First-principles data

formula  symmetry  functional  result
trigonal Sn₃As₂S₆  P3̄, no. 147  PET-OMat-S (machine-learned potential)  unit cell volume (Z = 1) 286.7 Å³
FeCoNi2Pt4  I4/mmm  HISS  unit cell volume (16 atoms) 220.4 Å³